We ran r²SCAN+rVV10 on AgTe2Se [R3m] and found that its mean Bader basin volume (Ag) is 19.4 Å³, its mean Bader basin volume (Te) is 28.7 Å³ and its mean Bader basin volume (Se) is 25.0 Å³.
We ran DFT (r2SCAN) on Ir6ZnGa5 [Cmmm] and found that its mean Bader basin volume (Ir) is 17.9 Å³, its mean Bader basin volume (Zn) is 9.5 Å³ and its mean Bader basin volume (Ga) is 9.6 Å³.
When Cs2Na2ZnAs2 [R-3m] is calculated with r²SCAN+rVV10, the mean Bader basin volume (Cs) is 40.8 Å³, the mean Bader basin volume (Na) is 13.1 Å³, the mean Bader basin volume (Zn) is 34.7 Å³ and the mean Bader basin volume (As) is 51.6 Å³.
When Sc2ZnGa2 [C2/m] is calculated with DFT (r2SCAN), the mean Bader basin volume (Sc) is 12.6 Å³, the mean Bader basin volume (Zn) is 18.6 Å³ and the mean Bader basin volume (Ga) is 24.0 Å³.
We ran r²SCAN+U on Sr2Pb2HoCu3O8 [P4/mmm] and found that its mean Bader basin volume (Sr) is 16.4 Å³, its mean Bader basin volume (Pb) is 22.1 Å³, its mean Bader basin volume (Ho) is 12.3 Å³, its mean Bader basin volume (Cu) is 11.4 Å³ and its mean Bader basin volume (O) is 13.1 Å³.
We ran DFT (r2SCAN) on YAu6Ga2 [C2/m] and found that its mean Bader basin volume (Y) is 15.0 Å³, its mean Bader basin volume (Au) is 21.6 Å³ and its mean Bader basin volume (Ga) is 14.0 Å³.
When HgGeS [P3m1] is calculated with r²SCAN+rVV10, the mean Bader basin volume (Hg) is 31.4 Å³, the mean Bader basin volume (Ge) is 19.1 Å³ and the mean Bader basin volume (S) is 24.5 Å³.
When SrPtSn2Si [I4mm] is calculated with DFT (r2SCAN), the mean Bader basin volume (Sr) is 19.3 Å³, the mean Bader basin volume (Pt) is 28.6 Å³, the mean Bader basin volume (Sn) is 24.0 Å³ and the mean Bader basin volume (Si) is 21.1 Å³.
When C11H11NO6 [P-1] is calculated with r²SCAN+rVV10, the mean Bader basin volume (C) is 8.6 Å³, the mean Bader basin volume (H) is 5.4 Å³, the mean Bader basin volume (O) is 16.6 Å³ and the mean Bader basin volume (N) is 7.1 Å³.
We ran DFT (r2SCAN) on C15 ScIr2 [Fd-3m] and found that its mean Bader basin volume (Sc) is 10.7 Å³ and its mean Bader basin volume (Ir) is 19.6 Å³.
We ran DFT (r2SCAN) on TaWSi [Pnma] and found that its mean Bader basin volume (Ta) is 14.5 Å³, its mean Bader basin volume (W) is 16.6 Å³ and its mean Bader basin volume (Si) is 15.0 Å³.
When CaMg2OsH8 [P-3m1] is calculated with DFT (r2SCAN), the mean Bader basin volume (Ca) is 14.0 Å³, the mean Bader basin volume (Mg) is 5.6 Å³, the mean Bader basin volume (Os) is 19.5 Å³ and the mean Bader basin volume (H) is 8.9 Å³.
We ran DFT (r2SCAN) on Hf2CrAl [P4/mmm] and found that its mean Bader basin volume (Hf) is 16.5 Å³, its mean Bader basin volume (Cr) is 17.4 Å³ and its mean Bader basin volume (Al) is 20.2 Å³.
When SrMgRhZn [R3m] is calculated with DFT (r2SCAN), the mean Bader basin volume (Sr) is 23.1 Å³, the mean Bader basin volume (Mg) is 14.0 Å³, the mean Bader basin volume (Rh) is 35.9 Å³ and the mean Bader basin volume (Zn) is 22.8 Å³.
We ran DFT (r2SCAN) on Fe2CoSi [P4mm] and found that its mean Bader basin volume (Fe) is 10.7 Å³, its mean Bader basin volume (Co) is 11.4 Å³ and its mean Bader basin volume (Si) is 11.0 Å³.
When Rh3Ir [I4/mmm] is calculated with DFT (r2SCAN), the mean Bader basin volume (Rh) is 13.3 Å³ and the mean Bader basin volume (Ir) is 15.3 Å³.
We ran DFT (r2SCAN) on Y3S4 [I4/mmm] and found that its mean Bader basin volume (Y) is 14.7 Å³ and its mean Bader basin volume (S) is 30.4 Å³.
We ran DFT (r2SCAN) on ErAgW2O8 [C2/m] and found that its mean Bader basin volume (Ag) is 18.5 Å³, its mean Bader basin volume (Er) is 12.2 Å³, its mean Bader basin volume (W) is 9.0 Å³ and its mean Bader basin volume (O) is 12.6 Å³.
When KAg3O2 [Ibam] is calculated with DFT (r2SCAN), the mean Bader basin volume (K) is 17.1 Å³, the mean Bader basin volume (Ag) is 21.9 Å³ and the mean Bader basin volume (O) is 12.9 Å³.
When ScZr6In [P4/mmm] is calculated with DFT (r2SCAN), the mean Bader basin volume (Sc) is 13.4 Å³, the mean Bader basin volume (Zr) is 23.5 Å³ and the mean Bader basin volume (In) is 29.1 Å³.
When AgPN2 [I-42d] is calculated with DFT (r2SCAN), the mean Bader basin volume (Ag) is 15.9 Å³, the mean Bader basin volume (P) is 3.3 Å³ and the mean Bader basin volume (N) is 12.4 Å³.
We ran DFT (r2SCAN) on Ti3Pd4In [Pmma] and found that its mean Bader basin volume (Ti) is 10.8 Å³, its mean Bader basin volume (Pd) is 19.7 Å³ and its mean Bader basin volume (In) is 16.7 Å³.
We ran r²SCAN+rVV10 on La3NBr6 [Pbca] and found that its mean Bader basin volume (La) is 21.0 Å³, its mean Bader basin volume (N) is 15.6 Å³ and its mean Bader basin volume (Br) is 34.2 Å³.
When Y3Au4In7 [C2/m] is calculated with DFT (r2SCAN), the mean Bader basin volume (Y) is 17.3 Å³, the mean Bader basin volume (Au) is 27.9 Å³ and the mean Bader basin volume (In) is 22.3 Å³.
When Au5Zn2Al3 [P-1] is calculated with DFT (r2SCAN), the mean Bader basin volume (Au) is 24.2 Å³, the mean Bader basin volume (Zn) is 13.2 Å³ and the mean Bader basin volume (Al) is 7.3 Å³.
When Sr3RhCu [P2_1/m] is calculated with DFT (r2SCAN), the mean Bader basin volume (Sr) is 25.6 Å³, the mean Bader basin volume (Rh) is 43.4 Å³ and the mean Bader basin volume (Cu) is 38.9 Å³.
We ran DFT (r2SCAN) on SrZn2Si2 [I4/mmm] and found that its mean Bader basin volume (Sr) is 18.0 Å³, its mean Bader basin volume (Zn) is 16.2 Å³ and its mean Bader basin volume (Si) is 22.3 Å³.
We ran DFT (r2SCAN) on La2Cu4Al5 [Fmmm] and found that its mean Bader basin volume (La) is 22.9 Å³, its mean Bader basin volume (Cu) is 22.2 Å³ and its mean Bader basin volume (Al) is 14.0 Å³.
We ran r²SCAN+rVV10 on C16H12ClFO2S [P-1] and found that its mean Bader basin volume (C) is 10.0 Å³, its mean Bader basin volume (H) is 6.4 Å³, its mean Bader basin volume (O) is 15.8 Å³, its mean Bader basin volume (S) is 15.5 Å³, its mean Bader basin volume (Cl) is 29.5 Å³ and its mean Bader basin volume (F) is 16.7 Å³.
When FeOF [Pmn21] is calculated with r²SCAN+U, the mean Bader basin volume (Fe) is 7.7 Å³, the mean Bader basin volume (O) is 12.9 Å³ and the mean Bader basin volume (F) is 12.6 Å³.
We ran DFT (r2SCAN) on BaSr2In6 [P6/mmm] and found that its mean Bader basin volume (Ba) is 30.4 Å³, its mean Bader basin volume (Sr) is 23.2 Å³ and its mean Bader basin volume (In) is 37.7 Å³.
We ran r²SCAN+rVV10 on RbPbSb [Pnma] and found that its mean Bader basin volume (Rb) is 30.3 Å³, its mean Bader basin volume (Pb) is 37.4 Å³ and its mean Bader basin volume (Sb) is 47.7 Å³.